Computed values

Mg5Zn2O7 (space group I4/mmm), at 10 GPa / DFT-PBEsol / theoretical minimum direct energy gap: 3.850 eV
GaAl₂As₂Sb (space group I4̄m2, no. 119), +1.5% uniaxial strain along [100] / DFT-HSE06 / theoretical minimum direct energy gap: 1.622 eV
MgCdZn2Te4 (space group R3m), (11-20) surface, 4.4 Å film / DFT-HSE06 / theoretical minimum direct energy gap: 3.186 eV
Ruddlesden-Popper Sr₂HfO₄ / vdW-DF3-opt2 / theoretical minimum direct energy gap: 3.854 eV